crystal; symmetry; system; functional; remark; result
Na2Pd3O4; Immm, no. 71; at 600 K; r²SCAN; -; "phonon frequency at 50% of cumulative κ_lat (grain size 100 nm) 106 cm⁻¹; phonon frequency at 90% of cumulative κ_lat (grain size 100 nm) 202 cm⁻¹"
CaIn3; Pm-3m, no. 221; -; PET-OMat-S (machine-learned potential); -; cell volume per atom 26.6 Å^3/atom
Nb2SbO6; C2/c, no. 15; -; r²SCAN; -; "magnetization 0.10 T; degree of spin polarisation at the Fermi energy 100 %"
Ca4Mn2O7; Cmce, no. 64; -; r²SCAN+U; -; "average net Bader charge per Ca atom 1.57 e; average net Bader charge per Mn atom 1.71 e; average net Bader charge per O atom -1.38 e"
Bi3TaO7; P-1, no. 2; -; r²SCAN+rVV10; -; net spin moment 0.00 μ_B/atom
NiHfAs2; Pnma, no. 62; -; HSE06; doubtful: it includes the strain energy of another functional's geometry; ΔEf -0.76 eV per atom
VP2O7; C2/c; at 600 K; r²SCAN+U; -; "lattice thermal conductivity κL in the a direction 3.7 W/m·K; b-direction phonon thermal conductivity kph 3.6 W/m·K; lattice thermal conductivity κl in the c direction 3.9 W/m·K"
Cs4Pa3US12; Im-3m; -; r²SCAN+rVV10; -; net spin moment 0.00 μ_B/atom
RbK2NpBr6; P21/c, no. 14; -; r²SCAN+U; -; "energy above the hull (EAH) 31 meV per atom; volumetric mass density 3.77 g/cm³"
CdZnS2; P-4m2, no. 115; -; HSE06; -; calculated Eg^dir 2.55 eV
CaYAlO4; I4mm; -; r²SCAN; signs depend on the cell's orientation; "piezoelectric modulus e15 0.24 C m⁻²; piezoelectric modulus e31 0.25 C m⁻²; piezoelectric modulus e33 -1.12 C m⁻²"
C14H18Br2I2N2; P-1, no. 2; -; r²SCAN+rVV10 shifted to the HSE06 gap; -; "long-wavelength index of refraction 1.90; high-frequency dielectric constant 3.60; real refractive index (589 nm) 1.97; birefringence in the long-wavelength limit 0.605; optical birefringence at 589 nm 0.717; Abbe no. 16"
LaTiAlGe2; I-4m2, no. 119; -; r²SCAN; -; "lattice parameter a 4.111 angstrom; unit-cell parameter c 12.03 angstrom; volumetric mass density 5.867 g/cm³; average distance from each atom to its closest neighbor 2.737 angstrom; minimum atomic pair distance r_min 2.616 angstrom"
Bi4Si3O12; I-43d; holes; r²SCAN with spin–orbit coupling; -; "S (600 K, doping 1e+18 cm⁻³) 705 uV/K; S (600 K, doping 1e+19 cm⁻³) 506 uV/K; S (600 K, doping 1e+20 cm⁻³) 310 uV/K; S (600 K, doping 1e+21 cm⁻³) 127 uV/K"
NbRh7; Fm-3m, no. 225; neutral C interstitial defect (C_i), 32-atom cell; HSE06; -; density of states N(E) averaged over approximately EF ± 0.4 eV 0.746 states/eV per atom
Sr2NiPtO6; C2/m, no. 12; -; HSE06; -; calculated Eg^dir 0.68 eV
KCrSn2Br8; P-1, no. 2; -; r²SCAN+U+rVV10; -; "energy above the hull (EAH) 48 meV per atom; volumetric mass density 4.28 g/cm³; formation energy with SOC -1.039 eV per atom"
Na8OBr3Cl3; R-3m; -; r²SCAN+rVV10; -; calculated Eg^dir 2.77 eV
Y2MgSe; R-3m, no. 166; -; r²SCAN+rVV10; -; "ħω_p 3.21 eV; r.m.s. Fermi speed 4.05 ×10⁵ m/s; ρ0 × λ 20.1 ×10⁻¹⁶ Ω m²; minimum plasma frequency 3.20 eV; maximum plasma energy ħω_p 3.23 eV; product of resistivity and electron mean free path along the most favourable axis 19.6 ×10⁻¹⁶ Ω m²"
MgSnBr6; R-3, no. 148; +3% biaxial strain in the (0001) plane; PBEsol; -; softest optical mode frequency at q = 0 (negative if unstable) 46.68 cm⁻¹
LiAl4InS4Se4; P-42m, no. 111; -; HSE06; -; "volumetric mass density 3.394 g/cm³; average distance from each atom to its closest neighbor 2.338 angstrom; lattice parameter a 5.325 angstrom; unit-cell parameter c 11.62 angstrom; average distance from In to its 4 nearest neighbors 2.579 angstrom; average distance from Al to its 4 nearest neighbors 2.341 angstrom"
Ra3In2O5Cl2; I4/mmm, no. 139; -; r²SCAN; -; cell volume per atom 19.9 Å^3/atom
TiRhIrIn; I-4m2, no. 119; -; r²SCAN; -; bulk elastic modulus 213 GPa
NaAu(IO3)4; P1, no. 1; electron carriers; r²SCAN with spin–orbit coupling; -; "(S²σ/τ)_max at T = 300 K 11 ×10¹⁰ W/(m K² s); (S²σ/τ)_max at T = 600 K 11 ×10¹⁰ W/(m K² s); (S²σ/τ)_max at T = 900 K 8.7 ×10¹⁰ W/(m K² s)"
KMnPO3F3; P21/c, no. 14; -; r²SCAN+U; -; magnetization 0.39 T
BaGeF4; P4/nmm; -; r²SCAN+rVV10; -; "energy above the hull (EAH) 81 meV per atom; energy of cohesion 4.90 eV per atom; volumetric mass density 5.14 g/cm³"
ZrTe5; Cmcm, no. 63; -; r²SCAN+D4; -; ΔEf -0.58 eV per atom
Hf5C4O; R-3m, no. 166; -; MACE-MPA-0 (machine-learned potential); -; ΔEf -1.39 eV per atom
Ni2Ge; P-1, no. 2; -; r²SCAN; -; "interband ε2 at 0.5 eV 56; interband ε2 at 0.75 eV 51; interband ε2 at 1 eV 40; interband ε2 at 1.25 eV 33; interband ε2 at 1.5 eV 26; interband ε2 at 2 eV 16"
c-In2O3; -; F-Zn pair (F_O–Zn_In); PBE0; -; "association energy for (F_O-Zn_In)[1+] from F_O[1+] + Zn_In[0] (positive means attraction) 0.42 eV; association energy for (F_O-Zn_In)[0] from F_O[1+] + Zn_In[1-] (positive means attraction) 0.73 eV"
CaFe2O4; Pnma, no. 62; -; r²SCAN+U; -; "K/μ 1.86; longitudinal sound velocity 8.00 km s⁻¹; sound velocity vT (shear mode) 4.48 km s⁻¹; average sound velocity 4.99 km s⁻¹; ΘD 674 K; lower limit of lattice thermal conductivity 1.9 W/m·K"
Y2W2Ge2C; C2/m; -; r²SCAN; -; "modulus of the germanium nuclear quadrupole coupling e²Qq/h 41.7 MHz; position of the highest-frequency peak in the germanium NQR spectrum 6.81 MHz; principal component of the electric field gradient at the carbon site -3.29 ×10²¹ V/m²; asymmetry parameter of the electric field gradient at C 0.44"